First-principles data

| Formula | Space group | Method | Result |
|---|---|---|---|
| ScGaO3 | Cm | PBE | unit cell volume 232.2 Å³; number of atoms in the cell 20 |
| MgZnCu | Imma | LDA | unit cell volume (Z = 4) 168.3 Å³ |
| rhombohedral MnGe(SO4)3 | No. 161 | r2SCAN+U | unit cell volume (hexagonal axes) 1311 Å³; number of atoms in the cell 102 |
| monoclinic Au2HgGeS2Se2 | No. 5 | r2SCAN | unit cell volume (16 atoms) 424.6 Å³ |
| hexagonal TaSi2 | - | PBE | unit cell volume (9 atoms) 132.0 Å³; volume per atom 14.67 Å³ |
| rhombohedral TlCu3In6GeTeSe12 | No. 146 | r2SCAN+rVV10 | unit cell volume (hexagonal axes, 72 atoms) 1947 Å³; volume per atom 27.04 Å³ |
| cubic RuRh7 | No. 225 | revTPSS | unit cell volume (32 atoms) 431.8 Å³ |
| monoclinic Mg13Cd2Zn3Ni3O21 | No. 8 | r2SCAN+U | unit cell volume 814.8 Å³; number of formula units Z 2 |
| monoclinic Cs3BaCe2S6 | No. 12 | r2SCAN+rVV10 | unit cell volume 775.2 Å³; number of atoms in the cell 24 |
| tetragonal TiCu3 | No. 123 | LDA | unit cell volume (Z = 1) 47.86 Å³ |
| Sr2Cu3O5 | Cmmm | HISS+SOC | unit cell volume (20 atoms) 260.3 Å³ |
| tetragonal ScPt5Pb2 | No. 139 | r2SCAN | unit cell volume (16 atoms) 330.4 Å³ |